ytterbium iodide (YbI₂) in P-3m1 / r²SCAN+rVV10 / occupation n_5d per Yb atom: 1.5 / occupation n_4f per Yb atom: 13.9 / Yb 4f-band center vs. VBM (occupied states): -0.10 eV / occupation n_5p per I atom: 5.2 / I 5p-band center vs. VBM (occupied states): -4.45 eV
CdSi7P2 in I-4m2 / r²SCAN / D_calc: 2.98 g cm⁻³ / energy above the convex hull of competing phases: 52 meV atom⁻¹ / cohesive energy per atom: 4.12 eV per atom